Calculated properties

We ran r2SCAN meta-GGA on a Ti$_4$WC$_5$(001) slab [#87] and found that its work function is 3.89 eV.
We ran r2SCAN meta-GGA on the (001) surface of EuRu2Si2 [I4/mmm] (ending in half a plane of Eu over Si) and found that its work function is 2.34 eV.